DFT results

r2SCAN predicts that Nb2B3 (Cmcm) has a temperature coefficient of resistivity at room temperature of 0.46 % per K, a ρ(77 K) of 0.83 μΩ-cm, a resistivity of a 8 nm nanowire along the most favorable of the three axes at room temperature of 19 μΩ-cm, a current-weighted electron mean free path at room temperature of 9.8 nm, a Drude momentum relaxation time at room temperature of 13 fs and an electronic heat conductivity λ_e at room temperature by the Wiedemann–Franz–Lorenz law of 62 W/m·K.